Calculated properties

CuPdS4 (P2/m) / r²SCAN+rVV10 / net moment per formula unit 0.00 μB
ytterbium tantalum oxide (YbTa<sub>2</sub>O<sub>6</sub>) (P-31m) / r2SCAN / magnetic moment 0.00 μB per formula unit
BiFeO3 (P21) / HSE06 / net moment per formula unit 0.00 μB
V-Ni-Pd-Pt compound VNi<sub>2</sub>Pd<sub>4</sub>Pt<sub>3</sub> (Pm) / r2SCAN / net magnetic moment 1.5 μB per formula unit